{"formula": "KIr4O8", "sg": "I4/m", "xc": "DFT-r2SCAN", "average spin moment per Ir atom including induced moments [μ_B]": 0.73}
{"formula": "La3AcCu2O8", "sg": "P4mm", "xc": "DFT-r2SCAN", "energy above the convex hull [meV per atom]": 11, "atomization energy per atom [eV per atom]": 6.13, "ρ [g cm⁻³]": 7.25, "heat of formation with spin-orbit effects included [eV per atom]": -2.852}